Calculated properties

mBEEF run on gold indium tin antimonide (Au4In3Sn3Sb2) in Cm, neutral antimony on the gold site (next to 5 In and 3 Sb), supercell size: 36 atoms finished: density of states within about 0.4 eV of the Fermi level = 0.399 states/eV per atom
hybrid DFT (HSE06) run on TiCr2AlC2 in P63/mmc, +1.12% shear strain between [11-20] and [0001] finished: density of states within about 0.4 eV of the Fermi level = 0.260 states/eV per atom, spin polarisation near the Fermi level = 17.89 %, largest spin moment on one atom = 2.139 μB
rSCAN run on ZrSnSi6C4Ge4 in Amm2 finished: density of states within about 0.4 eV of the Fermi level = 0.238 states/eV per atom
DFT-PBEsol run on intermetallic Ta3Sn in Pm-3n, manganese-for-tin substitution, 1 of 8 replaced finished: density of states within about 0.4 eV of the Fermi level = 0.951 states/eV per atom
rev-vdW-DF2 run on La2Ni2GeSi in P4mm, neutral germanium on the silicon site, supercell size: 24 atoms finished: density of states within about 0.4 eV of the Fermi level = 0.845 states/eV per atom
optPBE-vdW run on CrIr2 in P-62m, neutral Ir vacancy (13-fold site), 27-atom cell finished: density of states within about 0.4 eV of the Fermi level = 1.035 states/eV per atom
vdW-DF run on Pd8AuGe2 in C2/m finished: density of states within about 0.4 eV of the Fermi level = 0.443 states/eV per atom
BEEF-vdW run on ruthenium iridium silicide (Ru2IrSi3) in P4/mmm finished: density of states within about 0.4 eV of the Fermi level = 0.588 states/eV per atom
hybrid DFT (HSE06) run on intermetallic MgY2Ag5 in I4/mmm, neutral vacant silver site (next to 8 Ag, 2 Mg and 4 Y), supercell size: 32 atoms finished: density of states within about 0.4 eV of the Fermi level = 0.444 states/eV per atom